{"formula": "triclinic Sb2XeF14", "sg": "P-1, triclinic", "xc": "r²SCAN+rVV10", "energy above hull [meV/atom]": 12, "cohesive energy [eV/atom]": 3.02, "density [g/cm³]": 4.35, "formation energy with spin-orbit coupling [eV/atom]": -1.961, "experimental value": "density 3.98 g/cm³ (single crystal, calculated from X-ray cell, X-ray diffraction)"}
{"formula": "Ca4O(PO4)2", "sg": "P21", "case": "(001) surface, ending in half a plane of Ca2O6 over O, from the bulk band edges", "xc": "r2SCAN", "surface electron affinity [eV]": 0.62}
{"formula": "RhAu3Sb2", "sg": "R-3m", "xc": "r²SCAN+rVV10", "volume [Å³ per atom]": 20.3}
{"formula": "cubic Na2KP", "sg": "Fm-3m, cubic", "xc": "r2SCAN", "lowest optical phonon at the zone centre (negative if imaginary) [cm⁻¹]": 133.6}
{"formula": "MgSnH6", "sg": "P312", "xc": "r2SCAN", "energy of formation [eV per atom]": 0.17}
{"formula": "chalcopyrite InAgSe2", "sg": "I-42d, tetragonal", "xc": "HSE06", "calculated band gap [eV]": 0.92, "experimental value": "band gap 1.24 eV (chalcopyrite, 300 K)"}
{"formula": "hexagonal InBa3Cl3F6", "sg": "P6_3/m, hexagonal", "xc": "r2SCAN", "rms displacement at 298 K (Ba, c) [Å]": 0.095, "rms displacement at 298 K (Ba, perpendicular to c) [Å]": 0.101, "rms displacement at 298 K (In, c) [Å]": 0.081, "rms displacement at 298 K (In, perpendicular to c) [Å]": 0.097, "rms displacement at 298 K (Cl, c) [Å]": 0.107, "rms displacement at 298 K (Cl, perpendicular to c) [Å]": 0.148}
{"formula": "cubic Zn2AuRu", "sg": "Fm-3m, cubic", "xc": "HSE06", "lowest optical phonon at the zone centre (negative if imaginary) [cm⁻¹]": 146.1}